Computed values

| formula | theory | result |
|---|---|---|
| I-42m V3S(110) on Fm-3m TiN(100) | r²SCAN+rVV10 | work of separation 2.07 J/m²; shortest distance across 1.99 Å; contact potential 0.715 eV |
| P4/nmm BiOF(001) on Fm-3m SrS(100) | r²SCAN+rVV10 | work of separation 0.59 J/m²; shortest distance across 2.49 Å; interface dipole 0.09 eV |